Calculated properties

compound; symmetry; system; functional; electrons' deformation potential [eV]
Cs3Bi; Fm-3m, No. 225; temperature: 300, bands: hse06, carriers: electrons, doping: 19; strained cells' levels (r2SCAN, without spin-orbit coupling); 2.7